Na2ZnHf2Se6 [C2/m]
functional: r2SCAN+rVV10
cell volume: 527.3 Å³
number of atoms in the cell: 22

RuRhZnSb [P4/nmm]
functional: r2SCAN
cell volume (Z = 2): 119.6 Å³

LaYInGe [Amm2]
functional: HSEsol+SOC
volume of the conventional unit cell (8 atoms): 215.7 Å³

YBO₃ [R3̄c]
functional: PBE
unit-cell volume (hexagonal axes): 255.0 Å³
number of atoms in the cell: 30

AcBi₁₂Sc₁₁O₃₆ [P1]
functional: r2SCAN
cell volume (60 atoms): 840.0 Å³

TaNbVN₃ [P3m1]
functional: SevenNet-l3i5 (machine-learned potential)
unit cell volume (Z = 2): 121.3 Å³

YTiInAl [P4mm]
functional: r2SCAN+D3(BJ)-ATM
remark: not the ground state
unit cell volume: 84.39 Å³
number of formula units Z: 1

Ta₂CoB₂ [Immm]
functional: r2SCAN
conventional cell volume: 109.4 Å³
number of atoms in the cell: 10